Computed values

According to r2SCAN, Ac₆SbO₁₂ [R3̄] has a magnetic moment of 1.00 μB/formula unit.
According to vdW-DF-C09, rhombohedral chromium trichloride [R3̄] has a magnetic moment of 3.0 μB/formula unit.
At the PBEsol+SOC level, FeNiAu₂ intermetallic [P4mm] shows a magnetic moment of 3.45 μB/formula unit.
At the r2SCAN level, the silver chromium bismuth fluoride AgCr₂BiF₈ [I422] (remark: another spin order may be lower) shows a magnetic moment of 8.00 μB/formula unit.